Computed values

compound  symmetry  case  theory  result
MgVRh2  P4/mmm  -  r²SCAN + SOC  orbital moment per V atom (M ∥ a) 0.003 μB
HfTi4VN6  P3m1  -  PET-OMat-S (machine-learned potential)  lowest ω_opt(Γ) (< 0 if imaginary) 89.47 1/cm
Sr2Pd3AuSn4  P-4m2  -  r²SCAN  electron occupation of the 4d subshell per palladium atom 9.4; occupied Pd 4d band centre relative to EF -3.24 eV; electron occupation of the 5d subshell per gold atom 9.7; occupied Au 5d band centre relative to EF -5.06 eV; electron occupation of the 5s subshell per tin atom 1.5; occupied Sn 5s band centre relative to EF -7.51 eV
Hf2RhZn  P4/mmm  -  r²SCAN  theoretical energy gap including spin-orbit interaction 0.00 eV
FrIrCl6  R-3m  -  r²SCAN+rVV10  λ_dip (reflectance) 600 nm; minimum reflectance of the dip 4 %
LiYBr4  C2/m  -  r²SCAN+D3(BJ)  theoretical minimum direct band gap 3.496 eV
GaAl2As3  P3m1  +2.4% equibiaxial strain in (11-20)  PBEsol  lowest ω_opt(Γ) (< 0 if imaginary) 59.52 1/cm; direction-averaged lattice contribution to the thermal conductivity at 300 K 31.65 W/m-K; lattice thermal conductivity perpendicular to the c axis at 300 K 35.62 W/m-K; lattice contribution to the c-axis thermal conductivity at 300 K 23.71 W/m-K; isotropic average of the lattice thermal conductivity tensor at 300 K in the absence of isotopic disorder 31.95 W/m-K
C20H14Co  P-1  -  r²SCAN+rVV10  mh at 5° to [100] 34 mₑ